Simulation summary

Compound	Space group	Functional	Result
ThSi	Fm$\bar{3}$m	r2SCAN	unit cell volume (Z = 4) 221.6 Å³
Cr3Ir2Au2	P2/m	r2SCAN	conventional cell volume (Z = 2) 207.6 Å³
LaRhSe	P2$_1$3	r2SCAN+rVV10	unit-cell volume 276.5 Å³; number of formula units Z 4
Ge$_8$SiC	Imm2	GFN1-xTB (tight binding)	unit cell volume 431.6 Å³; number of formula units Z 2; volume per atom 21.58 Å³
Sr4HfZrSn2O12	I4/m	PBE	cell volume V 563.8 Å³; number of formula units Z 2; volume per atom 14.09 Å³
PbSrTi$_2$O$_6$	P4mm	PBEsol	unit-cell volume (Z = 1) 120.2 Å³; volume per atom 12.02 Å³
Zn$_2$LiGaSe$_4$	Amm2	r2SCAN	unit cell volume (16 atoms) 366.7 Å³
hexagonal close-packed Rh	-	GFN1-xTB (tight binding)	unit cell volume 28.80 Å³; number of atoms in the cell 2
TiPtCuAl$_3$	Amm2	PET-OMat-S (machine-learned potential)	unit cell volume 177.1 Å³; number of atoms in the cell 12
InCl	Cmcm	r2SCAN+rVV10	cell volume 463.0 Å³; number of atoms in the cell 16
Mg$_2$Ag$_3$	P4$_2$/m	r2SCAN	unit-cell volume 360.2 Å³; number of formula units Z 4
HfNb$_3$S$_8$	P2/m	vdW-DF-cx	cell volume (Z = 1) 231.6 Å³; volume per atom 19.30 Å³
LiBC	P$\bar{6}$m2	PBEsol	unit-cell volume 22.74 Å³; number of formula units Z 1
Y2PtZn2	C2/m	r2SCAN	cell volume 425.0 Å³; number of atoms in the cell 20; volume per atom 21.25 Å³
Rb$_2$TlTaS$_4$	Ama2	r2SCAN+rVV10	volume of the unit cell 971.2 Å³; number of formula units Z 4
AuCu3-type ScIn$_3$	-	r2SCAN	conventional cell volume (4 atoms) 90.13 Å³; volume per atom 22.53 Å³
Y$_3$N$_2$S	P6$_3$/mmc	r2SCAN	cell volume V (Z = 2) 201.0 Å³; volume per atom 16.75 Å³
Pt2Pd2GeSi3	Pm	r2SCAN	unit cell volume 122.5 Å³; number of formula units Z 1; volume per atom 15.31 Å³
Sc$_3$RhIn$_3$Sn$_2$	P$\bar{6}$2m	r2SCAN	volume of the unit cell (Z = 1) 197.2 Å³; volume per atom 21.91 Å³
Ni$_3$Fe	C2/m	EAM (force field)	conventional cell volume (Z = 2) 88.46 Å³
Cs2InBr5	Cmcm	r2SCAN+rVV10	unit cell volume (32 atoms) 1261 Å³
Ti$_3$Bi	R$\bar{3}$c	PBEsol	unit cell volume (hexagonal axes) 432.2 Å³; number of atoms in the cell 24
HfTi2NiSi4	Pm	PET-OMat-S (machine-learned potential)	volume of the conventional unit cell 118.5 Å³; number of atoms in the cell 8
WTiSe$_3$Te	P3m1	r2SCAN+D3(BJ)	volume of the conventional unit cell (12 atoms) 267.7 Å³; volume per atom 22.31 Å³